We ran r²SCAN+rVV10 on Rb2Sn2S3 (rubidium tin sulfide) (I2_13) and found that its bulk modulus B0 is 14 GPa.